- KAg₁₁V₄O₁₆ (space group Pbca, No. 61): BLYP (remark: it relaxed far from the starting structure) unit cell volume (128 atoms) 2109 Å³